Simulation summary

P6/mmm HfB2(10-11)/Pm-3m SrTiO3(110) stack by r2SCAN+rVV10 (remark: this method failed a lab check: work of separation) -> work of interfacial separation 1.79 J m-2
P6/mmm YCu5(10-10)/Pna2_1 MgSiN2(120) stack by r2SCAN+rVV10 (remark: this method failed a lab check: work of separation) -> work of interfacial separation 3.05 J m-2
Fm-3m KBr(100) on I4/mmm Ba2ZrO4(001) by r2SCAN+rVV10 -> work of interfacial separation 0.281 J m-2, shortest distance across the interface 2.81 Å, interfacial dipole shift 0.386 eV
Pd(111) on Bi2O3(−101) (bismite structure) by r2SCAN+rVV10 (remark: this method failed a lab check: a work of adhesion's change between two substrates) -> work of separation (WoS) 1.21 J m-2, adhesion energy Wad (capped at twice the metal's surface energy) 1.21 J m-2, Young–Dupré contact angle 111 deg
Fm-3m Cu(111)/Fm-3m TiN(100) stack by r2SCAN+rVV10 -> work of interfacial separation 1.80 J m-2, shortest distance across the interface 2.15 Å, contact potential difference Φ(Cu) − Φ(TiN) 2.15 eV
Fm-3m HoAs(100) on Pm-3m VIr3(100) by r2SCAN+rVV10 -> work of interfacial separation 3.15 J m-2, shortest distance across the interface 2.53 Å, contact potential difference Φ(HoAs) − Φ(VIr3) -1.13 eV
Fm-3m Pt(111)/Fm-3m Na2S(111) stack by r2SCAN+rVV10 (remark: this method failed a lab check: work of separation) -> work of interfacial separation 1.01 J m-2
Fd-3m YPt2(100)/Pnma MoO3(100) stack by r2SCAN+rVV10 (remark: this method failed a lab check: work of separation) -> work of interfacial separation 3.17 J m-2
Fm-3m LaH2(111)/I4/mmm Sr4As2O(001) stack by r2SCAN+rVV10 (remark: this method failed a lab check: work of separation) -> work of interfacial separation 0.59 J m-2
P6_3/mmc Ti2GaC(10-10)/C2/m Al2O3(100) stack by r2SCAN+rVV10 (remark: this method failed a lab check: work of separation) -> work of interfacial separation 0.69 J m-2
Fm-3m Ag(110)/P-4m2 AlGaAs2(112) [zincblende (110)] stack, fit 2 by r2SCAN+rVV10 (remark: this method failed a lab check: work of separation) -> work of interfacial separation 1.18 J m-2
Fm-3m MgSe(100)/R-3m RbHoS2(10-11) stack by r2SCAN+rVV10 -> work of interfacial separation 0.38 J m-2, shortest distance across the interface 2.51 Å, interfacial dipole shift 1.32 eV
Ag(111) on NbC(110) (rock salt structure) by r2SCAN+rVV10 -> work of separation (WoS) 2.47 J m-2, adhesion energy Wad (capped at twice the metal's surface energy) 2.47 J m-2, Young–Dupré contact angle 6.31 deg, metal–substrate distance 2.30 Å
Pm-3m BaZrO3(110) on Imma MgB7(011), fit 2 by r2SCAN+rVV10 -> work of interfacial separation 1.98 J m-2, shortest distance across the interface 1.48 Å, interfacial dipole shift -1.91 eV
Pnnm Bi2O2S(011) on P4/nmm LaCuOSe(102) by r2SCAN+rVV10 -> work of interfacial separation 0.723 J m-2, shortest distance across the interface 2.19 Å, interfacial dipole shift -0.508 eV
Im-3m Li(100) on P63/mmc Ta4AlC3(0001), fit 2 by r2SCAN+rVV10 -> work of interfacial separation 2.18 J m-2, shortest distance across the interface 2.55 Å, contact potential difference Φ(Li) − Φ(Ta4AlC3) -1.40 eV
Fm-3m Pt(111) on Fm-3m K2Te(111), fit 2 by r2SCAN+rVV10 (remark: this method failed a lab check: work of separation) -> work of interfacial separation 1.10 J m-2
Fm-3m Al(100)/P2_1/c ZnAs2(100) stack by r2SCAN+rVV10 (remark: this method failed a lab check: work of separation) -> work of interfacial separation 0.940 J m-2
Pm-3m CsCl(110)/F-43m BeS(110) stack by r2SCAN+rVV10 -> work of interfacial separation 0.375 J m-2, shortest distance across the interface 2.07 Å, interfacial dipole shift -2.17 eV
I4/m Ti5Se4(100)/Pca2_1 ZrO2(100) stack by r2SCAN+rVV10 (remark: this method failed a lab check: work of separation) -> work of interfacial separation 1.00 J m-2
P6_3/mmc CuScO2(10-10)/I4/mmm Bi2O2Se(101) stack by r2SCAN+rVV10 -> work of interfacial separation 0.431 J m-2, shortest distance across the interface 2.27 Å, interfacial dipole shift 0.270 eV
Pnma Sr3GeO(100)/Pm-3m BaZrO3(110) stack by r2SCAN+rVV10 -> work of interfacial separation 0.79 J m-2, shortest distance across the interface 2.33 Å, interfacial dipole shift -0.38 eV
P63mc PbI2(0001) [4H polytype] on P63/m LaBr3(10-10) by r2SCAN+rVV10 -> work of interfacial separation 0.158 J m-2, shortest distance across the interface 3.78 Å, interfacial dipole shift -0.184 eV
Pmmn Ag3Sn(100) on I41md NbP(101) by r2SCAN+rVV10 -> work of interfacial separation 1.91 J m-2, shortest distance across the interface 2.49 Å, contact potential difference Φ(Ag3Sn) − Φ(NbP) 0.104 eV
P-6m2 WC(10-10)/Pbam Ca2SnO4(111) stack by r2SCAN+rVV10 (remark: this method failed a lab check: work of separation) -> work of interfacial separation 1.30 J m-2
P6_3/mcm Sc5Si3(0001)/Fm-3m Ac(111) stack by r2SCAN+rVV10 -> work of interfacial separation 1.97 J m-2, shortest distance across the interface 3.14 Å, contact potential difference Φ(Sc5Si3) − Φ(Ac) 1.10 eV
R-3m MoB2(10-11) on Fm-3m Cu(100) by r2SCAN+rVV10 -> work of interfacial separation 4.09 J m-2, shortest distance across the interface 2.00 Å, contact potential difference Φ(MoB2) − Φ(Cu) 0.500 eV
Fd-3m Bi2Ir2O7(100)/Fm-3m LaSb(100) stack by r2SCAN+rVV10 -> work of interfacial separation 2.14 J m-2, shortest distance across the interface 2.19 Å, contact potential difference Φ(Bi2Ir2O7) − Φ(LaSb) 1.01 eV
I4_1/a BaWO4(101)/Cmc2_1 Y3GaO6(110) stack by r2SCAN+rVV10 -> work of interfacial separation 1.13 J m-2, shortest distance across the interface 2.27 Å, interfacial dipole shift -0.68 eV
P-4m2 CdZnTe2(112) [zincblende (110)] on I-42d AgGaTe2(110), fit 2 by r2SCAN+rVV10 -> work of separation (WoS) 0.75 J m-2, minimum film–substrate interatomic distance 2.61 Å, potential step due to the interface dipole -0.06 eV
Fm-3m Mg2Ge(110) on Ibam Ba2ZnAs2(010) by r2SCAN+rVV10 -> work of interfacial separation 0.65 J m-2, shortest distance across the interface 2.82 Å, interfacial dipole shift 1.70 eV
Fm-3m Ag(100)/P4_2/nmc Zn3P2(001) stack by r2SCAN+rVV10 (remark: this method failed a lab check: work of separation) -> work of interfacial separation 1.02 J m-2